DFT results

MACE-MPA-0 (machine-learned potential) predicts that Cd7Se6Te (R3m) has a lowest zone-center optical phonon frequency (negative if imaginary) of 17.41 cm-1.